Simulation summary

1. hexagonal NbSi2: PET-MAD-S 1.6 (machine-learned potential) cell volume V (Z = 3) 130.3 Å³
2. MnFePd3Pt3 (Amm2): PET-OMat-S (machine-learned potential) volume of the conventional unit cell 238.9 Å³, number of formula units Z 2
3. TaFe4Zn (F-43m): DFT (r2SCAN) unit cell volume 305.4 Å³, number of atoms in the cell 24
4. KAgZrF6 (P312): PET-MAD-S 1.6 (machine-learned potential) unit cell volume (Z = 1) 165.7 Å³
5. Mg2O3V (Immm, No. 71): hybrid DFT (HSE06) volume of the unit cell 114.1 Å³, number of atoms in the cell 12, volume per atom 9.508 Å³
6. KNaMnCl6 (P312): hybrid DFT (HSE06) cell volume V 263.2 Å³, number of formula units Z 1, volume per atom 29.24 Å³
7. orthorhombic PdSi: SevenNet-l3i5 (machine-learned potential) unit cell volume 121.1 Å³, number of atoms in the cell 8
8. AcAlLi2O4 (I-42m, No. 121): DFT (r2SCAN) cell volume 190.7 Å³, number of formula units Z 2
9. CaPb2Se6Sr (I-42m, No. 121): DFT (PBEsol) unit cell volume 604.3 Å³, number of formula units Z 2
10. CuHfMnSe4 (Imma, No. 74): DFT (r2SCAN) volume of the conventional unit cell (Z = 4) 620.5 Å³
11. PtAlSi (F-43m): OFR2 cell volume 193.9 Å³, number of atoms in the cell 12
12. Mg5Pt3 (I4/mcm, No. 140): DFT (r2SCAN) unit cell volume (32 atoms) 556.5 Å³
13. MgPbZn3S5 (R3m): DFT-LDA cell volume (hexagonal axes, 30 atoms) 647.1 Å³
14. Sb4Se3TeTi4 (C2, No. 5): DFT (PBEsol) unit cell volume 501.4 Å³, number of atoms in the cell 24
15. GeHf3O8 (Pmmm, No. 47): PET-OMAD-S (machine-learned potential) unit cell volume 140.5 Å³, number of formula units Z 1, volume per atom 11.70 Å³
16. Zr3BiN (Cmcm): DFT (PBE) unit cell volume (Z = 4) 383.7 Å³
17. HfRuSe4 (P4/mmm, No. 123): SevenNet-0 (machine-learned potential) unit cell volume (Z = 1) 124.7 Å³, volume per atom 20.78 Å³
18. I8Li3MgNa3 (R-3m, No. 166): r2SCAN+rVV10 volume of the conventional unit cell (hexagonal axes, 45 atoms) 1395 Å³
19. HfO8SiSn2 (Pmmm, No. 47): SevenNet-l3i5 (machine-learned potential) unit cell volume (Z = 1) 139.1 Å³
20. Pt5Au (P-62m): DFT (r2SCAN) unit cell volume 94.43 Å³, number of formula units Z 1, volume per atom 15.74 Å³
21. SnS2 (Pa-3): PET-OMat-S (machine-learned potential) cell volume V 320.4 Å³, number of atoms in the cell 12
22. O5SiW (Pm, No. 6): PET-OMAD-S (machine-learned potential) unit cell volume (Z = 1) 94.26 Å³, volume per atom 13.47 Å³
23. Mo3NZr (P4/mmm, No. 123): DFT (r2SCAN) unit cell volume (5 atoms) 73.20 Å³
24. CaMn2O4 (Pbcm): r2SCAN+U unit cell volume 306.3 Å³, number of atoms in the cell 28
25. GaIr2Mn (P4/mmm, No. 123): DFT (r2SCAN) cell volume 55.48 Å³, number of atoms in the cell 4
26. GePTe2Y4 (P2/m, No. 10): hybrid DFT (HSE06) cell volume (8 atoms) 212.4 Å³, volume per atom 26.55 Å³
27. Ag4Cl12Mn2Na (P2/m, No. 10): r2SCAN+U+rVV10 unit cell volume 456.6 Å³, number of atoms in the cell 19, volume per atom 24.03 Å³
28. Ge2HfV (Imm2, No. 44): DFT (r2SCAN) unit cell volume 142.3 Å³, number of formula units Z 2
29. As4Rh6Y (P-6m2, No. 187): DFT (r2SCAN) unit cell volume (Z = 1) 170.9 Å³
30. C3F4 (Pbcn, No. 60): r2SCAN+rVV10 volume of the unit cell 317.5 Å³, number of atoms in the cell 28
31. cubic CaTiO3 (Pm-3m): PET-OMat-S (machine-learned potential) volume of the unit cell 58.78 Å³, number of formula units Z 1, volume per atom 11.76 Å³
32. Ag2LaLi4 (I4/mmm, No. 139): PET-OMAD-S (machine-learned potential) cell volume V 267.3 Å³, number of formula units Z 2